First-principles data

DFT (r2SCAN) predicts that monoclinic Sr2Ir (C2/m, no. 12) has a plasma frequency of 2.63 eV, a rms Fermi velocity of 4.15 ×10⁵ m/s, a resistivity times mean free path of 30.7 ×10⁻¹⁶ Ω m², a lowest plasma frequency of 2.14 eV, a highest plasma frequency of 3.37 eV and a resistivity times mean free path along best axis of 18.8 ×10⁻¹⁶ Ω m².
DFT (r2SCAN) gives orthorhombic Co2Pt7 (Fmmm, no. 69) a plasma frequency of 6.05 eV, a rms Fermi velocity of 5.06 ×10⁵ m/s, a resistivity times mean free path of 7.89 ×10⁻¹⁶ Ω m², a lowest plasma frequency of 5.09 eV, a highest plasma frequency of 6.67 eV and a resistivity times mean free path along best axis of 6.59 ×10⁻¹⁶ Ω m².
r2SCAN+rVV10 predicts that rhombohedral Y2SbTe (R3m, no. 160) has a plasma frequency of 2.92 eV, a rms Fermi velocity of 3.76 ×10⁵ m/s, a resistivity times mean free path of 23.3 ×10⁻¹⁶ Ω m², a lowest plasma frequency of 1.67 eV, a highest plasma frequency of 3.37 eV and a resistivity times mean free path along best axis of 18.0 ×10⁻¹⁶ Ω m².
DFT (r2SCAN) predicts that hexagonal CaYMg14 (P-6m2, no. 187) has a plasma frequency of 3.80 eV, a rms Fermi velocity of 5.42 ×10⁵ m/s, a resistivity times mean free path of 20.2 ×10⁻¹⁶ Ω m², a lowest plasma frequency of 3.04 eV, a highest plasma frequency of 4.13 eV and a resistivity times mean free path along best axis of 17.7 ×10⁻¹⁶ Ω m².
r2SCAN+rVV10 gives monoclinic SbAs2Se6 (C2/c, no. 15) a plasma frequency of 2.33 eV, a rms Fermi velocity of 4.29 ×10⁵ m/s, a resistivity times mean free path of 41.3 ×10⁻¹⁶ Ω m², a lowest plasma frequency of 1.37 eV, a highest plasma frequency of 3.31 eV and a resistivity times mean free path along best axis of 22.5 ×10⁻¹⁶ Ω m².
DFT (r2SCAN) predicts that orthorhombic MgRu5Ga6 (Immm, no. 71) has a plasma frequency of 3.78 eV, a rms Fermi velocity of 6.18 ×10⁵ m/s, a resistivity times mean free path of 22.1 ×10⁻¹⁶ Ω m², a lowest plasma frequency of 2.97 eV, a highest plasma frequency of 4.58 eV and a resistivity times mean free path along best axis of 17.6 ×10⁻¹⁶ Ω m².
DFT (r2SCAN) gives Cr4PuSe8 (R-3m) a plasma frequency of 0.49 eV, a rms Fermi velocity of 0.62 ×10⁵ m/s, a resistivity times mean free path of 148 ×10⁻¹⁶ Ω m², a lowest plasma frequency of 0.41 eV, a highest plasma frequency of 0.61 eV and a resistivity times mean free path along best axis of 100 ×10⁻¹⁶ Ω m².
DFT (r2SCAN) predicts that rhombohedral ScTi3Ni4 (R-3m, no. 166) has a plasma frequency of 2.85 eV, a rms Fermi velocity of 2.56 ×10⁵ m/s, a resistivity times mean free path of 16.8 ×10⁻¹⁶ Ω m², a lowest plasma frequency of 2.26 eV, a highest plasma frequency of 3.11 eV and a resistivity times mean free path along best axis of 14.8 ×10⁻¹⁶ Ω m².